Computed values

| Compound | Space group | Case | Theory | Longest O bond length in the first coordination shell [Å] | Volumetric strain [%] |
|---|---|---|---|---|---|
| triclinic C15H30InN3O3S3 | P-1, triclinic | at 1.5 GPa | r2SCAN+D3(BJ) | 1.277 | -9.950 |